crystal & space group & method & volume [Å³/atom] \\
\hline
MnCr2SbO8 & Cmmm, No. 65 & r2SCAN+U & 10.1 \\
Cd3MgSeTe3 & Pmm2, No. 25 & PET-OMAD-S (machine-learned potential) & 32.4 \\